Calculated properties

Crystal & Space group & System & Method & Remark & Result \\
\hline
Cd2 O8 Pa1 Pu1 & #65 & - & hybrid DFT (HSE06) & - & calculated smallest direct band-gap energy E$_{g}$,dir 2.58 eV \\
Bi1 In2 S4 & #74 & - & HSE06 with spin–orbit coupling & - & intrinsic S at room temperature -5 μV K⁻¹; intrinsic S at 600 K -8 μV K⁻¹; intrinsic S at 900 K -11 μV K⁻¹ \\
Ga3PAsSb & P3m1 & - & DFT (r2SCAN) & - & min. optical phonon freq. at Γ (imag. as negative) 37.04 cm-1 \\
Ni1 Rh1 Y4 & #15 & - & DFT (r2SCAN) & - & number of electrons in occupied 4d states per Y atom 2.0; centre of gravity of the occupied Y 4d states with respect to the Fermi energy -1.75 eV; number of electrons in occupied 3d states per Ni atom 8.9; centre of gravity of the occupied Ni 3d states with respect to the Fermi energy -2.06 eV; number of electrons in occupied 4d states per Rh atom 8.4; centre of gravity of the occupied Rh 4d states with respect to the Fermi energy -2.70 eV \\
ordered PbSe$_{0.4}$Te$_{0.6}$ & #71 & (100) slab, 6.7 Å thick film & DFT (r2SCAN) & doubtful: the cells may differ in a second way, such as a distortion that only some of them made, so their differences needn't come from the stated change & E$_{surf}$ 0.43 J/m^2 \\
In1 Pd6 Zn5 & #65 & - & DFT (r2SCAN) & - & colour parameter L* 79; CIELAB a* 3; b* value 10; chroma C* 11 \\
ordered Na$_{0.5}$Li$_{0.5}$AgI$_{2}$ & #82 & - & r2SCAN+rVV10 & - & electron effective mass for density of states calculations 0.30 m0; electron effective density of states (Nc) at room temperature 4.2e+18 cm⁻³; splitting between the lowest and second-lowest conduction bands 1.35 eV; hole effective mass m$_{p}$* 1.7 m0; hole DOS effective mass 4.1 m0; valence band effective density of states N$_{v}$ at room temperature 2.1e+20 cm⁻³ \\
Be1 Fe1 Ge2 O6 & #15 & - & r2SCAN+U & - & net spin moment 0.00 μ_B/atom \\
WC (11-20) (P-6m2) with a LaPd$_{3}$ (111) (Pm-3m) overlayer, coincidence cell 2 & - & - & r2SCAN+rVV10 & - & work of separation 3.89 J/m^2; shortest nearest-neighbour distance across the interface 2.29 angstrom; Φ(LaPd$_{3}$) − Φ(WC) -1.31 eV \\
Cu1 Ga3 La1 & #107 & - & DFT (r2SCAN) & - & Drude plasma energy ħΩ_p 4.72 eV; Fermi-surface rms average of v$_{F}$ 7.24 ×10⁵ m/s; product of electrical resistivity ρ and carrier mean free path λ 17.4 ×10⁻¹⁶ Ω m²; ω$_{p}$,min 3.97 eV; maximum plasma frequency 5.06 eV; ρ × λ (best axis) 15.9 ×10⁻¹⁶ Ω m² \\
Ba2 Fe1 O6 Ru1 & #225 & - & r2SCAN+U & - & linear pressure coefficient of E$_{g}$ -5.5 meV/GPa; calculated bandgap volume deformation potential α$_{V}$ 0.89 eV; calculated rate of change of the minimum vertical gap with the natural logarithm of volume 0.89 eV; logarithmic volume derivative of the magnetic moment 0.02; K 162 GPa \\
Ag1 Ca2 O8 P2 & #2 & - & DFT (r2SCAN) & - & mean atomic volume 13.4 Å³ per atom \\
Ge1 Ni2 Ti5 & #140 & - & DFT (r2SCAN) & - & number of electrons in occupied 3d states per Ti atom 2.9; centre of gravity of the occupied Ti 3d states with respect to the Fermi energy -1.60 eV; number of electrons in occupied 3d states per Ni atom 8.8; centre of gravity of the occupied Ni 3d states with respect to the Fermi energy -2.61 eV; number of electrons in occupied 4s states per Ge atom 1.4; centre of gravity of the occupied Ge 4s states with respect to the Fermi energy -9.20 eV \\
BaGaAlS4 & P4/nbm & - & DFT-PBEsol & - & conduction-band effective mass 0.38 m0 \\
C1 Ta1 V1 & #8 & - & DFT (r2SCAN) & - & mean density of states in a window of roughly ±0.2 eV centred on E$_{F}$ 0.426 states/eV per atom \\
Al2 Nb1 Zr3 & #164 & - & DFT (r2SCAN) & - & V$_{zz}$ at the Nb nucleus 5.57 ×10²¹ V/m²; (V$_{xx}$ − V$_{yy}$)/V$_{zz}$ at the Nb site 0.00; magnitude of e²qQ/h at the Nb site 43.1 MHz; highest ν$_{NQR}$(Nb) 7.19 MHz; V$_{zz}$ at the Al nucleus 0.45 ×10²¹ V/m²; (V$_{xx}$ − V$_{yy}$)/V$_{zz}$ at the Al site 0.00 \\